Simulation summary

With GFN1-xTB (tight binding), we obtain for Ga$_{2}$AlP$_{3}$ in I$\bar{4}$m2 a conventional cell volume (12 atoms) of 265.3 Å³.
Calculations on CdMgS2 in P4/mmm with HSE yield a unit-cell volume of 76.34 Å³, a number of atoms in the cell of 4 and a volume per atom of 19.09 Å³.